First-principles data

orthorhombic ScOF (scandium oxide fluoride) (space group Pca2_1) by DFT-r2SCAN -> cell volume 134.4 Å³, number of atoms in the cell 12
Heusler AlMn2V by DFT-r2SCAN (remark: doubtful) -> cell volume (Z = 4) 223.0 Å³
orthorhombic PdCo2Fe (space group Pmm2) by MACE-MPA-0 (machine-learned potential) -> cell volume (4 atoms) 50.36 Å³
Hf2Zr2TiS10 (space group R3m) by MACE-MPA-0 (machine-learned potential) -> cell volume (hexagonal axes, 45 atoms) 807.9 Å³, volume per atom 17.95 Å³
rhombohedral SnTiCdMgO6 (space group R3) by DFT-PBEsol -> cell volume (hexagonal axes, 30 atoms) 347.0 Å³
triclinic C16H20N6O8Zn (space group P-1) by r²SCAN+rVV10 -> cell volume (Z = 1) 426.9 Å³
hexagonal NiLaP (space group P6_3/mmc) by DFT-r2SCAN -> cell volume (12 atoms) 229.9 Å³
orthorhombic NiMnPtFe (space group Pmmm) by DFT-PBE -> cell volume (Z = 1) 52.44 Å³, volume per atom 13.11 Å³
trigonal Be3FeMn2 (space group P-3m1) by DFT-r2SCAN -> cell volume 58.86 Å³, number of formula units Z 1
cubic AlZnIrTi (space group F-43m) by SCAN -> cell volume 224.7 Å³, number of formula units Z 4
rhombohedral PdNi (space group R-3m) by DFT-r2SCAN -> cell volume (hexagonal axes) 78.84 Å³, number of atoms in the cell 6
cubic WNb (space group Pm-3m) by DFT-r2SCAN -> cell volume (2 atoms) 33.60 Å³
tetragonal Bi2Pt2TiMg (space group I-42d) by DFT-r2SCAN -> cell volume 523.0 Å³, number of atoms in the cell 24
tetragonal Pt9Mn2Ta (space group P4/mmm) by DFT-r2SCAN -> cell volume 182.6 Å³, number of formula units Z 1, volume per atom 15.22 Å³
hexagonal Sn5Mg (space group P-62m) by DFT-HSE06 -> cell volume (6 atoms) 155.5 Å³
tetragonal Al3Ni2Ru3Ti2 (space group P4mm) by DFT-r2SCAN -> cell volume (Z = 1) 132.8 Å³
Rb2SnH5F (space group I4mm) by BEEF-vdW -> cell volume 347.5 Å³, number of formula units Z 2, volume per atom 19.30 Å³
HfZr4Ag (space group P4/mmm) by DFT-PBEsol -> cell volume (6 atoms) 126.8 Å³
orthorhombic Fe2RuIrSr2Si4 (space group C222) by DFT-PBEsol -> cell volume 338.6 Å³, number of atoms in the cell 20
tetragonal Sc2Sr2BaO6 (space group I4/mmm) by rigid-ion Morse (force field) -> cell volume 355.7 Å³, number of formula units Z 2
orthorhombic ordered K0.75Na0.25C6 (space group Pmm2) by DFT-r2SCAN -> cell volume (28 atoms) 330.4 Å³, volume per atom 11.80 Å³
tetragonal ordered Hf3Mo0.5W0.5Co2 (space group I4/mmm) by BEEF-vdW -> cell volume (24 atoms) 400.4 Å³, volume per atom 16.68 Å³
Li2PdCl6 (space group C2) by r²SCAN+rVV10 -> cell volume (18 atoms) 379.4 Å³
Sc4PtAg2Ga (space group R-3m) by DFT-PBEsol -> cell volume (hexagonal axes, Z = 3) 443.7 Å³, volume per atom 18.49 Å³